Computed values

When phosphorus-site selenium (Se_P) (site 3 of 4) in tetragonal hafnium nickel phosphide Hf4Ni3P8 (#115) (dopant: Se, 12.5%) is calculated with PBEsol+DMFT, the largest persistent d-electron local moment in the paramagnet is 0.055 μ_B and the largest unscreened (instantaneous) d-shell local moment is 0.965 μ_B.
When tetragonal copper indium gallium selenide Cu2InGaSe4 (101) (#82) (outermost layer Se, subsurface Ga, from the bulk band edges) is calculated with r2SCAN, the E_vac − E_CBM is 4.8 eV.
When Sr2MgPaS5 (Cmc21) is calculated with r2SCAN, the maximum spin moment within an atomic sphere is 0.92 μ_B.
We ran r2SCAN on monoclinic lanthanum tantalum nitride LaTaN3 (#12) and found that its shortest N–N distance is 1.49 Å, its d_NN(Ta–N) is 1.89 Å and its d_NN(La–N) is 2.54 Å.
We ran r2SCAN on SrPd4BiAs2 (P4/mmm) and found that its interband imaginary permittivity ε″ at 0.5 eV is 52, its interband imaginary permittivity ε″ at 0.75 eV is 28, its interband imaginary permittivity ε″ at 1 eV is 23, its interband imaginary permittivity ε″ at 1.25 eV is 16, its interband imaginary permittivity ε″ at 1.5 eV is 13 and its interband imaginary permittivity ε″ at 2 eV is 10.
We ran r2SCAN+U on trigonal NiVSbO6 (#163) and found that its 3d orbital population per Ni atom (occupied states) is 8.1, its VBM-referenced center of mass of the occupied Ni 3d partial DOS is -2.58 eV, its 3d orbital population per V atom (occupied states) is 2.8, its VBM-referenced center of mass of the occupied V 3d partial DOS is -3.71 eV, its 5s orbital population per Sb atom (occupied states) is 0.7 and its VBM-referenced center of mass of the occupied Sb 5s partial DOS is -7.99 eV.
We ran r2SCAN on triclinic Tl2B4O7 (#2) and found that its formation enthalpy is -2.2 eV atom⁻¹.
We ran r2SCAN on CoPt2 (Immm) and found that its N(E_F) with SOC is 0.75 per eV per atom and its E_coh with spin-orbit coupling is 5.06 eV atom⁻¹.
When a missing scandium atom (v_Sc) in rhombohedral barium scandium oxide Ba3Sc4O9 (#166) (6c position, (x, y, z) = (0, 0, 0.28), growth chemical potentials minimizing the defect's E_form) is calculated with r2SCAN with HSE06 band edges (remark: further charges may be stable), the E_f(q = +3, E_F = E_VBM) is 2.81 eV, the E_f(q = +2, E_F = E_VBM) is 2.95 eV, the E_f(q = +1, E_F = E_VBM) is 3.54 eV, the E_f(q = 0, E_F = E_VBM) is 4.96 eV, the E_f(q = -1, E_F = E_VBM) is 6.25 eV and the E_f(q = -2, E_F = E_VBM) is 7.31 eV.
We ran r2SCAN with spin–orbit coupling on conduction electrons in monoclinic tin(II) monofluorophosphate (SnPO3F) (#14) and found that its thermopower S with 1e+18 carriers/cm³ at 600 K is -535 μV K⁻¹, its thermopower S with 1e+19 carriers/cm³ at 600 K is -338 μV K⁻¹, its thermopower S with 1e+20 carriers/cm³ at 600 K is -156 μV K⁻¹ and its thermopower S with 1e+21 carriers/cm³ at 600 K is -42 μV K⁻¹.
We ran r2SCAN on monoclinic potassium lanthanum vanadium oxide KLa5V2O13 (#12) and found that its mean Bader effective charge Q_B of K is 0.84 e, its mean Bader effective charge Q_B of La is 2.17 e, its mean Bader effective charge Q_B of V is 2.21 e and its mean Bader effective charge Q_B of O is -1.24 e.
When orthorhombic nickel silicide Ni5Si3 (#38) is calculated with r2SCAN, the ρ is 6.70 g/cm³, the signed distance to the hull of all other phases (positive above) is 113 meV atom⁻¹, the E_coh is 5.06 eV atom⁻¹ and the total density of states (TDOS) at E_F is 0.45 per eV per atom.